Calculated properties

LiNa$_2$CuO$_2$ (space group I4/mmm) by DFT (r2SCAN) (remark: without LO-TO splitting) → highest-frequency Γ mode without LO–TO splitting 787 cm-1
Rb$_2$AuBr$_7$ (space group I4/mmm) by PET-MAD-S 1.6 (machine-learned potential) (remark: without LO-TO splitting) → highest-frequency Γ mode without LO–TO splitting 248 cm-1
PtSnSe (space group Pca2$_1$) by DFT (r2SCAN) (remark: without LO-TO splitting) → highest-frequency Γ mode without LO–TO splitting 215 cm-1
FeRh2Ga (space group P4/mmm) by DFT (PBEsol) (remark: without LO-TO splitting) → highest-frequency Γ mode without LO–TO splitting 251 cm-1